Calculated properties

1. Ca4RhAg2 (R-3m): r²SCAN number of electrons in occupied 4d states per Rh atom 9.0, DOS-weighted average of E − EF over occupied Rh 4d states -1.58 eV, number of electrons in occupied 4d states per Ag atom 9.9, DOS-weighted average of E − EF over occupied Ag 4d states -5.17 eV
2. RuInO4 (P21/c), under biaxial strain of +1.5% in the (001) plane: r²SCAN density of electronic states g(E) within roughly 0.4 eV on either side of the Fermi level 0.201 states/eV per atom, spin polarisation of the electronic states near the Fermi level 52.80 %, largest single-site spin moment (m_max) 1.978 Bohr magnetons, strain-induced change in total energy 3.877 meV per atom, average in-plane stress (σxx + σyy)/2 (tensile > 0) 3.798 GPa